Simulation summary

compound & method & remark & result \\
\hline
amorphous arsenic-antimony-tellurium (13 at.% As, 32 at.% Sb and 55 at.% Te) & r²SCAN+rVV10 & a learned potential made the glass & harmonic c_V at 100 K 0.174 kJ/(kg K); harmonic c_V at 150 K 0.192 kJ/(kg K); harmonic c_V at 200 K 0.199 kJ/(kg K); harmonic c_V at 250 K 0.203 kJ/(kg K); harmonic c_V at 300 K 0.205 kJ/(kg K); harmonic c_V at 400 K 0.207 kJ/(kg K) \\
amorphous Si55Zr25Ti20 oxide & r²SCAN+rVV10 & a learned potential made the glass & harmonic c_V at 500 K 0.774 kJ/(kg K); harmonic c_V at 600 K 0.816 kJ/(kg K) \\
amorphous La-Zr-O (cation ratio La:Zr = 61:39) & r²SCAN+rVV10 & a learned potential made the glass & harmonic c_V at 100 K 0.176 kJ/(kg K); harmonic c_V at 150 K 0.255 kJ/(kg K); harmonic c_V at 200 K 0.310 kJ/(kg K); harmonic c_V at 250 K 0.348 kJ/(kg K); harmonic c_V at 300 K 0.374 kJ/(kg K); harmonic c_V at 400 K 0.404 kJ/(kg K) \\
amorphous silicon-selenium (15 at.% Si and 85 at.% Se) & r²SCAN+rVV10 & a learned potential made the glass & harmonic c_V at 500 K 0.339 kJ/(kg K); harmonic c_V at 600 K 0.342 kJ/(kg K) \\
amorphous Ti-La-Hf-O (cation ratio Ti:La:Hf = 48:35:17) & r²SCAN+rVV10 & a learned potential made the glass & harmonic c_V at 500 K 0.481 kJ/(kg K); harmonic c_V at 600 K 0.497 kJ/(kg K) \\
amorphous germanium-tellurium-selenium (17 at.% Ge, 45 at.% Te and 38 at.% Se) & r²SCAN+rVV10 & a learned potential made the glass & harmonic c_V at 500 K 0.246 kJ/(kg K); harmonic c_V at 600 K 0.247 kJ/(kg K) \\
amorphous Si73Al27 oxynitride with 63% N & r²SCAN+rVV10 & a learned potential made the glass & harmonic c_V at 500 K 0.971 kJ/(kg K); harmonic c_V at 600 K 1.04 kJ/(kg K) \\
amorphous Si37.1La3.2O20.9N38.8 & r²SCAN+rVV10 & a learned potential made the glass & harmonic c_V at 100 K 0.174 kJ/(kg K); harmonic c_V at 150 K 0.303 kJ/(kg K); harmonic c_V at 200 K 0.420 kJ/(kg K); harmonic c_V at 250 K 0.523 kJ/(kg K); harmonic c_V at 300 K 0.610 kJ/(kg K); harmonic c_V at 400 K 0.740 kJ/(kg K) \\